{"compound": "ε-Ag2V4O11", "space_group": "C2/m, #12", "system": "point defect C_O, site 4i at 0.32 0 0.36", "method": "DD-RSH-CAM", "transition level ε(4+/3+) measured down from the CBM [eV]": 2.02}
{"compound": "monoclinic CsRb3P2O7", "space_group": "C2/m, #12", "method": "r2SCAN", "energy separation ΔE to the next valence band [eV]": 0.03}
{"compound": "orthorhombic strontium cobalt nitride SrCo2N2", "space_group": "Ibam, #72", "method": "r2SCAN", "magnetization M [μB per atom]": 0.00}
{"compound": "rhombohedral calcium nickel copper silicide CaNiCuSi", "space_group": "R3m, #160", "method": "r2SCAN", "ε1 at 633 nm": -4.2, "imaginary part of the dielectric function at 633 nm": 8.5}